According to r²SCAN, P4ON6 in Pnnm has a Fröhlich coupling constant α for electrons of 1.55, an Eb (electron polaron) of 178 meV, an electron effective mass including polaronic renormalisation of 0.92 m_e and an average energy of the polar longitudinal-optic modes of 113 meV.